| Compound | Symmetry | Method | Result |
|---|---|---|---|
| indium hafnium oxide In2Hf2O7 | C2/m, #12 | PBEsol | unit cell volume 328.9 Å³; number of formula units Z 2 |
| intermetallic Co2PtCu | R-3m, #166 | r2SCAN | cell volume V (hexagonal axes, Z = 45) 2192 Å³; volume per atom 12.18 Å³ |